Calculated properties

crystal, case, functional, result
kesterite Cu₂ZnSnSe₄, under +3% shear between [110] and [001], r2SCAN meta-GGA, mean distance to the closest neighbouring atom 2.436 Å; shortest Cu nearest-neighbour distance 2.407 Å; d_max from Cu to its first coordination shell 2.421 Å
trechmannite (AgAsS₂), -, r2SCAN meta-GGA, rms vibrational amplitude of silver along a single axis at T = 0 K 0.055 Å; rms vibrational amplitude of arsenic along a single axis at T = 0 K 0.047 Å; rms vibrational amplitude of sulfur along a single axis at T = 0 K 0.057 Å